normal spinel TiMg₂O₄ in Fd3̄m, O monovacancy (V_O) | r2SCAN with HSE06 band edges | zero phonon line (electron capture at charge +2): 3.87 eV | relaxation energy (electron capture at charge +2): 0.73 eV | mean phonon energy (electron capture at charge +2): 78 meV | lower bound on the Huang Rhys factor (electron capture at charge +2): 9.3 | classical barrier to nonradiative capture (electron capture at charge +2): 3.39 eV | emission peak if radiative (electron capture at charge +2): 3.14 eV
MgSrGe in Pnma, N-for-Ge substitution (N_Ge) | r2SCAN with HSE06 band edges | zero phonon line (electron capture at charge +1): 0.23 eV | relaxation energy (electron capture at charge +1): 0.23 eV | mean phonon energy (electron capture at charge +1): 22 meV | lower bound on the Huang Rhys factor (electron capture at charge +1): 10.3 | classical barrier to nonradiative capture (electron capture at charge +1): 0.00 eV